[DFT (PBEsol)] CaLaLiS3 (C2/m), on the lattice of CaYLiS3: lowest zone-center optical phonon frequency (negative if imaginary) = 59.86 cm-1, ε_∞ (isotropic average) = 6.614, long-wavelength index of refraction (isotropic average) = 2.572
[DFT (r2SCAN)] CaGe4O9 (C2), +0.5% biaxial strain in the (010) plane: lowest zone-center optical phonon frequency (negative if imaginary) = 100.9 cm-1, ε_∞ (isotropic average) = 3.278, long-wavelength index of refraction (isotropic average) = 1.810
[PET-OMat-S (machine-learned potential)] La3AuS6 (No. 2): lowest zone-center optical phonon frequency (negative if imaginary) = 25.68 cm-1
[DFT (PBEsol)] NiAs-type NbS, [1-100] axis strained uniaxially by +1%: lowest zone-center optical phonon frequency (negative if imaginary) = 151.6 cm-1